Computed values

compound  symmetry  case  theory  result  measured
C  Fd-3m  -1.5% biaxial strain in the (110) plane  r2SCAN meta-GGA  lowest zone-center optical phonon frequency (negative if imaginary) 1335 cm⁻¹; average ε∞ 5.738; polarization-averaged long-wavelength refractive index 2.395  unstrained C (diamond, Fd-3m): electronic permittivity = 5.5 (table mostly at 300 K), refractive index = 2.42 (at 514.5 nm)
Ca₃Ga₂Si₃O₁₂ garnet  -  -  r2SCAN meta-GGA  calcium phonon band centre 245 cm⁻¹; gallium phonon band centre 232 cm⁻¹; silicon phonon band centre 579 cm⁻¹; oxygen phonon band centre 502 cm⁻¹  -
tetragonal La₄Sb₂Te  I-42d  -  r2SCAN+rVV10  incompressibility 61 GPa  -
La4Pd3Ga  Pmm2  -  r2SCAN meta-GGA  elastic constant C44 24.7 GPa; elastic constant C55 9.9 GPa; elastic constant C66 23.2 GPa  -
MnFeCo2  Fm-3m  -  r2SCAN meta-GGA  imaginary part of the interband dielectric function averaged over 800–2500 nm 37.5; average 700–1350 nm optical absorption per particle volume for a small spherical nanoparticle in water 4.3 μm² per μm³; average 400–700 nm optical absorption per particle volume for a small spherical nanoparticle in water 11.5 μm² per μm³  -
hexagonal lanthana  P-3m1  +2% biaxial strain in the (11-20) plane  DFT (PBEsol)  lowest zone-center optical phonon frequency (negative if imaginary) 99.14 cm⁻¹; average ε∞ 4.837; polarization-averaged long-wavelength refractive index 2.199  unstrained La2O3 (P-3m1): electronic permittivity = 4 (from refractive index squared), refractive index = 2
monoclinic ordered Mg₀.₆Hg₀.₄Se₀.₆Te₀.₄  Cm  -  DFT (PBEsol)  lowest zone-center optical phonon frequency (negative if imaginary) 20.83 cm⁻¹  -
monoclinic Ag₂Ga₂GeO₆  C2/m  -  r2SCAN shifted to the HSE06 gap  theoretical absorption onset relative to the band gap 1.82 eV; photon energy at which the direct absorption coefficient reaches 10 μm⁻¹ 5.10 eV; coefficient of direct absorption for 589 nm light 0.00 per μm; ideal solar cell efficiency for a 0.5 μm thick absorber with direct absorption only 0.1 %  -
HfTiO4  P-1  at 300 K  r2SCAN meta-GGA  lattice heat conductivity 5.4 W m-1 K-1; κ_lat without phonon-isotope scattering 5.4 W m-1 K-1; phonon thermal conductivity κph in grains of size 100 nm 4.0 W m-1 K-1; thermal diffusivity due to phonons 1.9 mm²/s; volumetric specific heat at constant volume 2.83 MJ/(m³ K); heat-capacity-weighted anharmonic linewidth (% of frequency) 2.3  -
rhombohedral Sc₄Au₃In  R-3m  at 3 GPa  HSE06 hybrid DFT  lowest zone-center optical phonon frequency (negative if imaginary) 24.28 cm⁻¹  -
RbMnCl3  Pm-3m  -  DFT (PBEsol)  E_f -1.49 eV per atom  RbMnCl3 (hexagonal, hexagonal BaTiO3 type, P63/mmc): formation enthalpy = -224.7 kcal/mol (298 K, solution calorimetry)
SrCa2Br6  C2/m  -  r2SCAN+rVV10  EFG tensor eigenvalue Vzz for Sr 3.07 ×10²¹ V/m²; EFG asymmetry parameter η at the Sr site 0.48; unsigned quadrupole coupling constant (QCC) of Sr 22.6 MHz; highest-frequency Sr NQR line 3.70 MHz; EFG tensor eigenvalue Vzz for Ca 0.99 ×10²¹ V/m²; EFG asymmetry parameter η at the Ca site 0.02  -
Ca3CdZrTi3O12  P2  -  HSEsol  E_f -3.17 eV per atom  -
tetragonal Mg₂Ag₅Sn  I4/mmm  -  r2SCAN meta-GGA  imaginary part of the interband dielectric function at 3 eV 5.7; imaginary part of the interband dielectric function at 5 eV 2.9  -
orthorhombic AgCrHfS₄  Imma  (101) face, a half-occupied layer of Cr termination above Ag, from the bulk band edges  r2SCAN meta-GGA  E_vac − E_CBM 3.94 eV  -
orthorhombic V₆Mo₅Al  Immm  -  r2SCAN meta-GGA  imaginary part of the interband dielectric function at 0.5 eV 94; imaginary part of the interband dielectric function at 0.75 eV 89; imaginary part of the interband dielectric function at 1 eV 70; imaginary part of the interband dielectric function at 1.25 eV 56; imaginary part of the interband dielectric function at 1.5 eV 43; imaginary part of the interband dielectric function at 2 eV 29  -